Simulation summary

cubic aluminium phosphide by PET-MAD-S 1.6 (machine-learned potential) => cell volume V 164.2 Å³, number of atoms in the cell 8, volume per atom 20.52 Å³
KNaCl$_{2}$ in I4$_{1}$/amd by r2SCAN+rVV10 => unit cell volume 419.8 Å³, number of formula units Z 4, volume per atom 26.24 Å³
TaNbC$_{2}$ in P-6m2 by PET-MAD-S 1.6 (machine-learned potential) => unit-cell volume 52.35 Å³, number of formula units Z 1, volume per atom 13.09 Å³
TaCr$_{2}$N in Cmmm by PBEsol => unit-cell volume (8 atoms) 91.28 Å³, volume per atom 11.41 Å³